YMn2Cm2O4NCl2 (P-4m2) was studied in r²SCAN, where its largest altermagnetic splitting equals 0.44 eV, its mean altermagnetic splitting equals 0.038 eV and its lead of the best altermagnetic order over the best other equals 0.5 meV per magnetic atom. Within r2SCAN+U, orthorhombic MgMoO₃ (Pnma) is found to have a largest altermagnetic splitting of 0.08 eV, a mean altermagnetic splitting of 0.011 eV and a lead of the best altermagnetic order over the best other of 4.7 meV per magnetic atom.